Computed values

Q: What does r²SCAN+rVV10 give for amorphous As43S40Se17 (remark: a learned potential made the glass; this method failed its lab check; its conductivities tend to be low)?
A: The Allen-Feldman thermal conductivity at 600 K is 0.168 W/m·K.